Er2Ba3O5Br2 in I4/mmm, (001)-oriented surface, atoms: as cut | r2SCAN (remark: 4f levels left out) | surface semilocal ionisation energy 6.12 eV | surface semilocal electron affinity 1.84 eV
BaAlGeN3 in P21, (100) surface | r2SCAN | surface semilocal ionisation energy 3.32 eV | surface semilocal electron affinity -0.06 eV